Calculated properties

Within r2SCAN, harmonic, orthorhombic ZrFeAl (Amm2, orthorhombic) is found to have a band-edge frequency ratio f_upper/f_lower of the first phononic bandgap calculated with r2SCAN (1 if no gap exists) of 1.07, a zero-point energy (r2SCAN) of 39.3 meV per atom and a r2SCAN phonon entropy S_ph(298 K) of 82.8 J/(mol K).

Within r2SCAN, Mn3Fe5 (Pmm2) is found to have a distance to the convex hull of 57 meV per atom, a cohesive energy E_c of 4.07 eV/atom, a density of states at the Fermi level of 0.84 per eV per atom, a γ_bare of 15.84 mJ/(mol K²) and a ρ_calc of 7.40 g/cc.

monoclinic FeAuSb4 (P2/m, monoclinic) (-1.5% biaxial strain in the (001) plane) was studied in PBEsol+DMFT, where its electronic specific-heat coefficient γ equals 9.468 mJ/(mol K²).

monoclinic LaAu6 (C2/c, monoclinic) was studied in r2SCAN, where its distance to the convex hull equals 0.0 meV per atom, its cohesive energy E_c equals 3.98 eV/atom, its density of states at the Fermi level equals 0.35 per eV per atom, its γ_bare equals 5.81 mJ/(mol K²), its ρ_calc equals 15.58 g/cc and its ΔE_f with SOC equals -0.488 eV/atom.

CrV2ScN (P4/mmm) was studied in PBEsol+DMFT, where its electronic specific-heat coefficient γ equals 12.620 mJ/(mol K²).

Within r2SCAN, monoclinic Sm2OS2 (P21/c, monoclinic) is found to have a phonon contribution to the entropy (T = 50 K) of 13.5 J/(mol K), a phonon contribution to the entropy (T = 100 K) of 45.0 J/(mol K), a phonon contribution to the entropy (T = 200 K) of 102.5 J/(mol K), a phonon contribution to the entropy (T = 298 K) of 144.5 J/(mol K), a phonon contribution to the entropy (T = 600 K) of 226.5 J/(mol K) and a phonon contribution to the entropy (T = 1000 K) of 289.0 J/(mol K).

Ag2HgRhF8 (P2/m) was studied in r2SCAN, where its distance to the convex hull equals 13 meV per atom, its cohesive energy E_c equals 3.10 eV/atom, its density of states at the Fermi level equals 0.38 per eV per atom, its γ_bare equals 10.7 mJ/(mol K²), its ρ_calc equals 6.26 g/cc and its ΔE_f with SOC equals -1.545 eV/atom.

Within PBEsol+DMFT, Ti4CN2O (P2/m) is found to have an electronic specific-heat coefficient γ of 8.120 mJ/(mol K²).

monoclinic V6(P3O10)(P2O7)2 (P21/m, monoclinic) was studied in r2SCAN+U, where its distance to the convex hull equals 31 meV per atom, its density of states at the Fermi level equals 0.24 per eV per atom, its γ_bare equals 21.1 mJ/(mol K²) and its ρ_calc equals 3.49 g/cc.

Within PBEsol+DMFT, Co2NiSi2 (P3m1) is found to have an electronic specific-heat coefficient γ of 39.415 mJ/(mol K²).

ScTi2N3 (Immm) was studied in PBEsol+DMFT, where its electronic specific-heat coefficient γ equals 5.922 mJ/(mol K²).

Within r2SCAN, tetragonal NiCu2Au (I4/mmm, tetragonal) is found to have a distance to the convex hull of 55 meV per atom, a cohesive energy E_c of 3.95 eV/atom, a density of states at the Fermi level of 0.48 per eV per atom, a γ_bare of 4.56 mJ/(mol K²), a ρ_calc of 12.51 g/cc and a ΔE_f with SOC of 0.004 eV/atom.

Ag2Cu2O3 (I41/amd) was studied in r2SCAN, where its phonon contribution to the entropy (T = 50 K) equals 28.0 J/(mol K), its phonon contribution to the entropy (T = 100 K) equals 70.0 J/(mol K), its phonon contribution to the entropy (T = 200 K) equals 139.3 J/(mol K), its phonon contribution to the entropy (T = 298 K) equals 193.2 J/(mol K), its phonon contribution to the entropy (T = 600 K) equals 302.4 J/(mol K) and its phonon contribution to the entropy (T = 1000 K) equals 388.5 J/(mol K).

RhB (P-6m2) was studied in PBEsol, where its frequency of the lowest Γ-point optical mode (negative values denote imaginary frequencies) equals 442.6 cm-1, its mean linear expansion coefficient α at room temperature equals 6.563 ppm/K, its CTE perpendicular to c at room temperature equals 7.581 ppm/K, its α_c at room temperature equals 4.528 ppm/K, its heat-capacity-weighted average of the mode Grüneisen parameters at room temperature equals 1.772 and its molar heat capacity at constant pressure and 300 K equals 39.84 J/(mol K).

Within r2SCAN, rhombohedral YCoNi2 (R-3m, rhombohedral) is found to have a distance to the convex hull of 56 meV per atom, a cohesive energy E_c of 4.77 eV/atom, a density of states at the Fermi level of 0.85 per eV per atom, a γ_bare of 8.00 mJ/(mol K²) and a ρ_calc of 7.67 g/cc.

Within PBEsol+DMFT, tetragonal Co2Pd2GeSi (P4mm, tetragonal) is found to have an electronic specific-heat coefficient γ of 32.280 mJ/(mol K²).

Within r2SCAN, orthorhombic Mg2ZnGa (Amm2, orthorhombic) is found to have a distance to the convex hull of 30 meV per atom, a cohesive energy E_c of 2.07 eV/atom, a density of states at the Fermi level of 0.27 per eV per atom, a γ_bare of 2.52 mJ/(mol K²) and a ρ_calc of 4.14 g/cc.

Within r2SCAN, orthorhombic Cu6AgAu5 (Cmmm, orthorhombic) is found to have a distance to the convex hull of 21 meV per atom, a cohesive energy E_c of 3.65 eV/atom, a density of states at the Fermi level of 0.29 per eV per atom, a γ_bare of 8.2 mJ/(mol K²), a ρ_calc of 14.06 g/cc and a ΔE_f with SOC of -0.045 eV/atom.

Within r2SCAN, monoclinic ScMg5Pd6 (P2/m, monoclinic) is found to have a distance to the convex hull of 2 meV per atom, a cohesive energy E_c of 3.85 eV/atom, a density of states at the Fermi level of 0.42 per eV per atom, a γ_bare of 12.0 mJ/(mol K²) and a ρ_calc of 6.91 g/cc.

Ca6Rh2Sn (Immm) was studied in r2SCAN, where its distance to the convex hull equals 31 meV per atom, its cohesive energy E_c equals 3.42 eV/atom, its density of states at the Fermi level equals 0.41 per eV per atom, its γ_bare equals 8.64 mJ/(mol K²), its ρ_calc equals 3.74 g/cc and its ΔE_f with SOC equals -0.455 eV/atom.

Within r2SCAN, Fe6NiIr (P4/mmm) is found to have a distance to the convex hull of 22 meV per atom, a cohesive energy E_c of 5.07 eV/atom, a density of states at the Fermi level of 0.41 per eV per atom, a γ_bare of 7.68 mJ/(mol K²), a ρ_calc of 10 g/cc and a ΔE_f with SOC of -0.095 eV/atom.

Within r2SCAN+rVV10, monoclinic Rb3Tl2S4 (C2/c, monoclinic) is found to have a distance to the convex hull of 67 meV per atom, a cohesive energy E_c of 3.03 eV/atom, a density of states at the Fermi level of 0.38 per eV per atom, a γ_bare of 8.01 mJ/(mol K²), a ρ_calc of 4.43 g/cc and a ΔE_f with SOC of -0.850 eV/atom.

hexagonal MoTaS4 (P-6m2, hexagonal) (-1.5% uniaxial strain along [0001]) was studied in PBEsol+DMFT, where its electronic specific-heat coefficient γ equals 5.916 mJ/(mol K²).

monoclinic Ba3Al10TiO20 (C2/m, monoclinic) was studied in r2SCAN, where its isochoric heat capacity C_V at T = 50 K equals 78 J/(mol K), its isochoric heat capacity C_V at T = 100 K equals 211 J/(mol K), its isochoric heat capacity C_V at T = 200 K equals 439 J/(mol K), its isochoric heat capacity C_V at T = 298 K equals 585 J/(mol K), its isochoric heat capacity C_V at T = 600 K equals 758 J/(mol K) and its isochoric heat capacity C_V at T = 1000 K equals 813 J/(mol K).

tetragonal CaLaRh4Ge4 (P4/mmm, tetragonal) was studied in r2SCAN, where its distance to the convex hull equals 7 meV per atom, its cohesive energy E_c equals 5.24 eV/atom, its density of states at the Fermi level equals 0.45 per eV per atom, its γ_bare equals 10.6 mJ/(mol K²) and its ρ_calc equals 8.01 g/cc.

rhombohedral Mg3Zr2 (R-3m, rhombohedral) was studied in r2SCAN, where its distance to the convex hull equals 81 meV per atom, its cohesive energy E_c equals 3.24 eV/atom, its density of states at the Fermi level equals 0.53 per eV per atom, its γ_bare equals 6.25 mJ/(mol K²) and its ρ_calc equals 3.78 g/cc.

Within r2SCAN, PtS-type platinum(II) oxide (PtO) is found to have a frequency of the lowest Γ-point optical mode (negative values denote imaginary frequencies) of 135.7 cm-1, a mean linear expansion coefficient α at room temperature of 4.602 ppm/K, a CTE perpendicular to c at room temperature of 3.650 ppm/K, an α_c at room temperature of 6.506 ppm/K, a heat-capacity-weighted average of the mode Grüneisen parameters at room temperature of 1.173 and a molar heat capacity at constant pressure and 300 K of 37.94 J/(mol K).

Within r2SCAN+rVV10, CaSn2Te3 (Immm) is found to have an isochoric heat capacity C_V at T = 50 K of 88.8 J/(mol K), an isochoric heat capacity C_V at T = 100 K of 127.8 J/(mol K), an isochoric heat capacity C_V at T = 200 K of 143.4 J/(mol K), an isochoric heat capacity C_V at T = 298 K of 147.0 J/(mol K), an isochoric heat capacity C_V at T = 600 K of 148.8 J/(mol K) and an isochoric heat capacity C_V at T = 1000 K of 149.4 J/(mol K).

orthorhombic MgMn3Se4 (Pmn21, orthorhombic) was studied in r2SCAN+rVV10, where its phonon contribution to the entropy (T = 50 K) equals 44.8 J/(mol K), its phonon contribution to the entropy (T = 100 K) equals 112.0 J/(mol K), its phonon contribution to the entropy (T = 200 K) equals 219.2 J/(mol K), its phonon contribution to the entropy (T = 298 K) equals 291.2 J/(mol K), its phonon contribution to the entropy (T = 600 K) equals 426.4 J/(mol K) and its phonon contribution to the entropy (T = 1000 K) equals 527.2 J/(mol K).

Within r2SCAN+U, Sr2YAgCu2O7 (Ima2) is found to have a distance to the convex hull of 66 meV per atom, a density of states at the Fermi level of 0.12 per eV per atom, a γ_bare of 3.6 mJ/(mol K²) and a ρ_calc of 5.96 g/cc.

Within r2SCAN, monoclinic Li4PdNp3S8 (C2/m, monoclinic) is found to have a distance to the convex hull of 76 meV per atom, a cohesive energy E_c of 4.55 eV/atom, a density of states at the Fermi level of 0.44 per eV per atom, a γ_bare of 16.6 mJ/(mol K²), a ρ_calc of 5.57 g/cc and a ΔE_f with SOC of -1.583 eV/atom.

triclinic InPS2Se2 (P1, triclinic) was studied in PET-OMAD-S (machine-learned potential), where its frequency of the lowest Γ-point optical mode (negative values denote imaginary frequencies) equals 59.60 cm-1, its mean linear expansion coefficient α at room temperature equals 18.59 ppm/K, its heat-capacity-weighted average of the mode Grüneisen parameters at room temperature equals 0.690, its molar heat capacity at constant pressure and 300 K equals 135.78 J/(mol K) and its entropy at 298.15 K equals 208.02 J/(mol K).